Computed values

compound; symmetry; case; method; ratio of the frequencies just above and just below the lowest phonon gap in r2SCAN (1 for a gapless spectrum); zero-point vibrational energy (ZPVE) from the r2SCAN meta-GGA [meV atom⁻¹]; r2SCAN vibrational entropy at 298 K [J/(mol K)]; average vibrational frequency of Te (r2SCAN) [1/cm]; average force constant of the Te atoms from the r2SCAN meta-GGA [N/m]; one-dimensional root-mean-square displacement of tellurium at 0 K from r2SCAN [angstrom]; observed
cadmium(II) telluride (CdTe); Pa-3, no. 205; element: Te; r2SCAN+rVV10, harmonic; 1; 18.4; 95.2; 106; 100; 0.0419; CdTe (F-43m): standard entropy = 23 cal/(mol K) (300 K)